First-principles data

According to PET-MAD-S 1.6 (machine-learned potential), Rb2AgIrCl6 (space group I4/m) has a unit cell volume (20 atoms) of 515.4 Å³.
At the EAM (force field) level, NiPdTi$_2$ (space group Pm, #6) (remark: doubtful) shows a unit cell volume of 62.44 Å³, a number of formula units Z of 1 and a volume per atom of 15.61 Å³.
According to r2SCAN, Mn5FeN2 (space group Cmmm) has a unit cell volume of 187.0 Å³ and a number of formula units Z of 2.
At the r2SCAN level, NaCdCO3F (space group P-6m2) shows a volume of the conventional unit cell (Z = 1) of 91.94 Å³.